Simulation summary

| Crystal | Space group | System | Functional | Result |
|---|---|---|---|---|
| CuBSeS | Cc | at 600 K | r2SCAN | cubic forces at classical thermal displacements percent of harmonic 22; four phonon percent of heat carrying phonons scattering 10; tunnelling percent of conductivity 6 |
| FeOCl | Pmmn | at 600 K | r²SCAN+U+rVV10 | cubic forces at classical thermal displacements percent of harmonic 23; four phonon percent of heat carrying phonons scattering 22; tunnelling percent of conductivity 5 |
| Rb2Tl2PdO6 | C2/m | at 300 K | r2SCAN | cubic forces at classical thermal displacements percent of harmonic 17; four phonon percent of heat carrying phonons scattering 11; tunnelling percent of conductivity 5 |
| D0a TaNi3 | - | at 300 K | r2SCAN | cubic forces at classical thermal displacements percent of harmonic 14; four phonon percent of heat carrying phonons scattering 4; tunnelling percent of conductivity 2 |
| KCrV2O7 | P2/c | at 600 K | r²SCAN+U | cubic forces at classical thermal displacements percent of harmonic 21; four phonon percent of heat carrying phonons scattering 20; tunnelling percent of conductivity 27 |
| MnInGaS4 | R3m | at 300 K | r²SCAN+rVV10 | cubic forces at classical thermal displacements percent of harmonic 21; four phonon percent of heat carrying phonons scattering 12; tunnelling percent of conductivity 2 |
| In2Si2O7 | Fd-3m | at 600 K | r2SCAN | cubic forces at classical thermal displacements percent of harmonic 14; four phonon percent of heat carrying phonons scattering 23; tunnelling percent of conductivity 51 |
| La4Ge3S12 | R3c | at 300 K | r2SCAN | cubic forces at classical thermal displacements percent of harmonic 17; four phonon percent of heat carrying phonons scattering 21; tunnelling percent of conductivity 42 |
| BaGeB2S6 | P1 | at 300 K | r2SCAN | cubic forces at classical thermal displacements percent of harmonic 14; four phonon percent of heat carrying phonons scattering 5; tunnelling percent of conductivity 3 |
| Ba3YIrO6 | R-3c | at 600 K | r2SCAN | cubic forces at classical thermal displacements percent of harmonic 23; four phonon percent of heat carrying phonons scattering 8; tunnelling percent of conductivity 14 |
| cubic Lu2Ge2O7 | - | at 600 K | r2SCAN | cubic forces at classical thermal displacements percent of harmonic 17; four phonon percent of heat carrying phonons scattering 20; tunnelling percent of conductivity 33 |
| orthorhombic perovskite TbCoO3 | - | at 600 K | r²SCAN+U | cubic forces at classical thermal displacements percent of harmonic 20; four phonon percent of heat carrying phonons scattering 9; tunnelling percent of conductivity 11 |
| Mg2Al2Te2S3 | P-3m1 | at 300 K | r²SCAN+rVV10 | cubic forces at classical thermal displacements percent of harmonic 19; four phonon percent of heat carrying phonons scattering 9; tunnelling percent of conductivity 5 |
| h-MnInO3 | P6_3cm | at 600 K | r²SCAN+U | cubic forces at classical thermal displacements percent of harmonic 23; four phonon percent of heat carrying phonons scattering 17; tunnelling percent of conductivity 29 |
| Fe2SiO4 | Pnma | at 300 K | r²SCAN+U | cubic forces at classical thermal displacements percent of harmonic 14; four phonon percent of heat carrying phonons scattering 10; tunnelling percent of conductivity 14 |
| Ba2CaSeO6 | Fm-3m | at 600 K | r2SCAN | cubic forces at classical thermal displacements percent of harmonic 17; four phonon percent of heat carrying phonons scattering 17; tunnelling percent of conductivity 7 |
| Ag3(CO3)2 | P-1 | at 300 K | r²SCAN+rVV10 | cubic forces at classical thermal displacements percent of harmonic 15; four phonon percent of heat carrying phonons scattering 28; tunnelling percent of conductivity 23 |
| BaTb2ZnO5 | Pnma | at 300 K | r2SCAN | cubic forces at classical thermal displacements percent of harmonic 15; four phonon percent of heat carrying phonons scattering 7; tunnelling percent of conductivity 15 |
| CsLuS2 | P6_3/mmc | at 300 K | r²SCAN+rVV10 | cubic forces at classical thermal displacements percent of harmonic 18; four phonon percent of heat carrying phonons scattering 11; tunnelling percent of conductivity 2 |
| Ga2CrSbO8 | Cmmm | at 600 K | r²SCAN+U | cubic forces at classical thermal displacements percent of harmonic 19; four phonon percent of heat carrying phonons scattering 10; tunnelling percent of conductivity 14 |
| Ba3Sc2O5Te | P4/mmm | at 300 K | r2SCAN | cubic forces at classical thermal displacements percent of harmonic 15; four phonon percent of heat carrying phonons scattering 10; tunnelling percent of conductivity 6 |
| FeB-type ZrSi | - | at 600 K | r2SCAN | cubic forces at classical thermal displacements percent of harmonic 18; four phonon percent of heat carrying phonons scattering 4; tunnelling percent of conductivity 1 |
| spinel CoRh2O4 | - | at 300 K | r²SCAN+U | cubic forces at classical thermal displacements percent of harmonic 15; four phonon percent of heat carrying phonons scattering 6; tunnelling percent of conductivity 1 |
| CrVS3 | P2_1/m | at 600 K | r2SCAN | cubic forces at classical thermal displacements percent of harmonic 23; four phonon percent of heat carrying phonons scattering 6; tunnelling percent of conductivity 4 |
| VP2S6 | P1 | at 300 K | r²SCAN+rVV10 | cubic forces at classical thermal displacements percent of harmonic 17; four phonon percent of heat carrying phonons scattering 5; tunnelling percent of conductivity 1 |
| MgZrRhAl | F-43m | at 600 K | r2SCAN | cubic forces at classical thermal displacements percent of harmonic 16; four phonon percent of heat carrying phonons scattering 7; tunnelling percent of conductivity 6 |
| LiCa4B3N6 | Im-3m | at 300 K | r2SCAN | cubic forces at classical thermal displacements percent of harmonic 16; four phonon percent of heat carrying phonons scattering 14 |
| CuSO4 | Pnma | at 300 K | r2SCAN | cubic forces at classical thermal displacements percent of harmonic 14; four phonon percent of heat carrying phonons scattering 20; tunnelling percent of conductivity 15 |
| scheelite-type KTcO4 | I4_1/a | at 300 K | r2SCAN | cubic forces at classical thermal displacements percent of harmonic 14; four phonon percent of heat carrying phonons scattering 25 |
| monoclinic wolframite-type CuWO4 | P2/c | at 600 K | r2SCAN | cubic forces at classical thermal displacements percent of harmonic 20; four phonon percent of heat carrying phonons scattering 16; tunnelling percent of conductivity 14 |
| Na3GaS3 | P2_1/c | at 300 K | r2SCAN | cubic forces at classical thermal displacements percent of harmonic 22; four phonon percent of heat carrying phonons scattering 24; tunnelling percent of conductivity 46 |
| norbergite-type Fe3BO6 | - | at 300 K | r²SCAN+U | cubic forces at classical thermal displacements percent of harmonic 13; four phonon percent of heat carrying phonons scattering 5; tunnelling percent of conductivity 8 |